DFT-HSE06 run on Y2MnS4 (Fd-3m), +3% uniaxial strain along [001] finished: net moment = 0.71 μB/atom